Computed values

compound & symmetry & theory & remark & result \\
\hline
Sc₃Ga₂Al₃As₈ & Cmm2, orthorhombic & r2SCAN & - & unit cell volume 797.7 Å³; number of atoms in the cell 32; volume per atom 24.93 Å³ \\
LiBiO2 & I41/amd & MS2 & - & conventional cell volume 211.5 Å³; number of formula units Z 4; volume per atom 13.22 Å³ \\
LiCaSnN & I4mm, tetragonal & r2SCAN+rVV10 & - & unit cell volume 137.8 Å³; number of atoms in the cell 8 \\
BaCaSn2O6 & Amm2 & PBEsol & - & conventional cell volume (20 atoms) 272.2 Å³ \\
HgSiNP & P3m1, trigonal & MACE-MPA-0 (machine-learned potential) & - & conventional cell volume (Z = 1) 71.30 Å³ \\
C₄H₆N₂S₂Pb & Pmmn, orthorhombic & r2SCAN+D3(BJ) & - & cell volume (30 atoms) 422.6 Å³; volume per atom 14.09 Å³ \\
Zr6MnAu & Cmmm & PET-OMat-S (machine-learned potential) & - & cell volume (Z = 2) 329.5 Å³ \\
Ru₄CoIr₇ & C2, monoclinic & HSE06 & - & conventional cell volume (Z = 2) 322.5 Å³ \\
Ti6W5Al & Immm & EAM (force field) & - & cell volume V 404.1 Å³; number of formula units Z 2 \\
TiSiSe₂ & Pmm2, orthorhombic & LDA & - & cell volume V (4 atoms) 76.35 Å³ \\
DyNi₂Sb₂ & P4/nmm, tetragonal & r2SCAN & - & unit cell volume 191.1 Å³; number of atoms in the cell 10 \\
LuHf₃Pt₄Sn₄ & P-43m, cubic & r2SCAN & - & volume of the conventional unit cell (12 atoms) 260.9 Å³ \\
PdBr2 & C2/m & r2SCAN+rVV10 & - & unit cell volume (6 atoms) 160.6 Å³; volume per atom 26.77 Å³ \\
Hf3Si5C4Ge4 & Pm & PET-OMAD-S (machine-learned potential) & - & volume of the unit cell 233.5 Å³; number of formula units Z 1 \\
La₂CuSbS₅ & Ima2, orthorhombic & HISS & - & unit cell volume 776.6 Å³; number of atoms in the cell 36 \\
Ba₇SrTi₈O₂₄ & I4mm, tetragonal & r2SCAN & - & cell volume V 1028 Å³; number of formula units Z 2 \\
ReB₄ & P6₃/mmc, hexagonal & r2SCANh & - & unit-cell volume 79.50 Å³; number of atoms in the cell 10 \\
HfTi₃Se₅O₃ & Pmm2, orthorhombic & PBEsol & - & unit cell volume (12 atoms) 224.1 Å³ \\
Ni2Pd3Pt & P4/mmm & r2SCAN & - & unit cell volume 82.02 Å³; number of formula units Z 1 \\
Pt₅PbP & P4/mmm, tetragonal & HSE06 & - & unit cell volume 113.8 Å³; number of formula units Z 1 \\
PdCo₂Si₆ & P-3m1, trigonal & PBEsol & - & cell volume V 121.4 Å³; number of formula units Z 1 \\
AgCo₂Cl₆ & C2/m, monoclinic & r2SCAN+U & - & unit-cell volume (Z = 2) 419.9 Å³ \\
Fe₂MnNi₂ & I4mm, tetragonal & PBEsol & doubtful & cell volume 105.6 Å³; number of atoms in the cell 10 \\
ZrCl2F2 & I4/mmm & r2SCAN+rVV10 & - & unit cell volume (10 atoms) 241.7 Å³ \\